Simulation summary

Q: What does r²SCAN give for amorphous Al–Zr–Hf–O (12.8 at.% Al, 11.7 at.% Zr, 11 at.% Hf and 64.5 at.% O) (remark: a learned potential made the glass)?
A: The dielectric constant κ (static) is 16.488.

Q: What does r2SCAN+rVV10 give for C4H6N2O7SSr in P-1?
A: The formation energy per atom is -1.06 eV atom⁻¹.

Q: What does r²SCAN give for Sr4Te3 in R-3m (at 1.5 GPa)?
A: The softest optical mode frequency at q = 0 (negative if unstable) is 41.02 cm⁻¹.

Q: What does r2SCAN+rVV10 give for Na2AgNdI6 in R3?
A: The mh (∥ ab) is 0.98 mₑ and the c-axis hole effective mass is 9.3 mₑ.